First-principles data

Q: What does r²SCAN+rVV10 give for AuSn(10-10) on top of TaAs(001)?
A: The smallest cross-interface atomic separation is 2.73 angstrom.

Q: What does r²SCAN+rVV10 give for TiC(100) on top of GeS(100)?
A: The smallest cross-interface atomic separation is 2.72 angstrom and the interface dipole potential is 0.0675 eV.